Calculated properties

* Na₃AcBi₂Se₄S₂ (space group C2/m, monoclinic), light: 520, lifetime: 1, gap: HSE06, bands: semilocal: AMSET (on r²SCAN's bands) electron drift mobility in the PV cell 4.6 cm2/V·s, hole drift mobility in the PV cell 5.9 cm2/V·s